First-principles data

C6H12N2O8 (#2); rVV10; cell volume V (Z = 1) 246.3 Å³
GaInNSb (#156); PBE; volume of the conventional unit cell 91.94 Å³; number of formula units Z 1
KTlF3 (P-1); r2SCAN; conventional cell volume 194.8 Å³; number of formula units Z 2; volume per atom 19.48 Å³
N2Zn3 (#206); r2SCAN; cell volume V 917.6 Å³; number of formula units Z 16
Nb5PdTaTi (#71); PBEsol; unit cell volume 269.5 Å³; number of atoms in the cell 16
KLa2NbO6 (#14); r2SCANh; unit cell volume 308.2 Å³; number of atoms in the cell 20
FeTe2Zn (#47); PBEsol; unit cell volume (4 atoms) 84.67 Å³; volume per atom 21.17 Å³
Hg4O4Si (#88); r2SCAN+rVV10; cell volume (36 atoms) 611.6 Å³; volume per atom 16.99 Å³